Cr2WF8 [P-1], at 300 K
functional: r2SCAN+U
size of cubic forces relative to harmonic forces in per cent for classical thermal motion: 20
four-phonon share of heat-carrying phonon scattering in per cent: 16
wave-like tunneling share of κL in percent: 18

hexagonal AlAuAg [No. 187]
functional: r2SCAN
zz component of the Ag electric-field-gradient tensor in its principal axis system: -0.72 ×10²¹ V/m²
Ag quadrupolar asymmetry parameter ηQ: 0.00
zz component of the Al electric-field-gradient tensor in its principal axis system: 2.24 ×10²¹ V/m²
Al quadrupolar asymmetry parameter ηQ: 0.00
Al quadrupolar coupling constant CQ (absolute value): 7.93 MHz
Al NQR frequency ν_NQR (highest line): 2.38 MHz

tetragonal CoPt(001)/monoclinic AlGa3N4(010) [wurtzite (11-20)] interface
functional: r2SCAN+rVV10
remark: this method failed a lab check: work of separation
work per unit area to separate the interface into two free surfaces: 2.52 J m⁻²

monoclinic ReCu3Br2F6 [No. 12]
functional: r2SCAN
μ_0M_s: 0.11 T
spin polarization of the density of states at the Fermi level: 97 %